First-principles data

Crystal  Space group  Functional  Result
CsCl-type AuMg  -  revPBE+D3(BJ)  conventional cell volume 33.25 Å³; number of atoms in the cell 2; volume per atom 16.63 Å³
trigonal ordered In$_{0.5}$Ga$_{0.5}$Sb$_{0.375}$As$_{0.625}$  P3m1, #156  MACE-MPA-0 (machine-learned potential)  conventional cell volume 466.2 Å³; number of atoms in the cell 16
orthorhombic titanous chloride (TiCl$_{3}$)  Pnnm, #58  PBE  conventional cell volume 380.5 Å³; number of formula units Z 4; volume per atom 23.78 Å³
Bi4S4Br2ICl  Fmm2  r2SCAN+D3(BJ)  conventional cell volume (48 atoms) 1514 Å³; volume per atom 31.53 Å³
tetragonal PbAl$_{2}$Te$_{4}$  P4/nbm, #125  r2SCAN+rVV10  conventional cell volume (Z = 2) 447.6 Å³; volume per atom 31.97 Å³
tetragonal Ca$_{3}$Bi$_{2}$O$_{8}$  I4$_{1}$/a, #88  r2SCAN  conventional cell volume (Z = 8) 1497 Å³
tetragonal La$_{2}$GaO$_{2}$  I4/mmm, #139  HSE06  conventional cell volume 233.4 Å³; number of atoms in the cell 10
KO3Cl phase II  R3m  PBEsol  conventional cell volume (hexagonal axes, 15 atoms) 243.3 Å³